Simulation summary

With r2SCAN+rVV10, we obtain for ZnInGaTe2Se2 (P1) a volume of the conventional unit cell (Z = 1) of 201.0 Å³.

Calculations on orthorhombic MnCoSi (Pnma) with GGA-PBE yield a volume of the conventional unit cell of 143.1 Å³, a number of formula units Z of 4 and a volume per atom of 11.93 Å³.

Calculations on Ta3NbO10 (P4mm) with GGA-PBE yield a volume of the conventional unit cell of 269.1 Å³ and a number of formula units Z of 1.

With r²SCAN, we obtain for Ba<sub>4</sub>CaHf<sub>3</sub>O<sub>12</sub> (Im-3m) a volume of the conventional unit cell (Z = 2) of 608.4 Å³ and a volume per atom of 15.21 Å³.

With vdW-DF-cx, we obtain for WCo3PtNi3 (P-4m2) a volume of the conventional unit cell (Z = 1) of 92.31 Å³ and a volume per atom of 11.54 Å³.

Calculations on MgZn<sub>4</sub>Se<sub>5</sub> (I-4m2) with GGA-PBEsol yield a volume of the conventional unit cell of 461.5 Å³ and a number of formula units Z of 2.

With r²SCAN, we obtain for ordered Ca<sub>0.5</sub>Sr<sub>0.5</sub>I<sub>0.5</sub>Cl<sub>1.5</sub> (R3m) a volume of the conventional unit cell (hexagonal axes) of 569.7 Å³ and a number of atoms in the cell of 18.

Calculations on Heusler TiPd2Al (Fm-3m) with SevenNet-l3i5 (machine-learned potential) yield a volume of the conventional unit cell of 245.4 Å³ and a number of atoms in the cell of 16.

Calculations on Hf3Pt (P63/mmc) with GGA-PBE yield a volume of the conventional unit cell of 159.7 Å³ and a number of atoms in the cell of 8.

Calculations on Fe<sub>22</sub>GaB<sub>6</sub> (F-43m) with r²SCAN yield a volume of the conventional unit cell of 1216 Å³ and a number of atoms in the cell of 116.

With r²SCAN, we obtain for Ga<sub>6</sub>AlP<sub>3</sub>As<sub>4</sub> (Imm2) a volume of the conventional unit cell (28 atoms) of 606.9 Å³.

Calculations on TaNbP2 (Pc) with GGA-PBEsol yield a volume of the conventional unit cell (8 atoms) of 124.0 Å³.